First-principles data

## amorphous O<sub>45.45</sub>Si<sub>36.36</sub>N<sub>18.18</sub>, N<sub>O</sub> defect, site average at E<sub>F</sub> = E<sub>v</sub>, μ values from the N<sub>2</sub> and O<sub>2</sub> molecules
DFT (r2SCAN) results
remark: the same calculation in HSE06 failed its lab check in oxides; a learned potential made the glass
defect formation energy (q = +1): 5.36 eV
defect formation energy (q = 0): 5.20 eV
defect formation energy (q = -1): 6.48 eV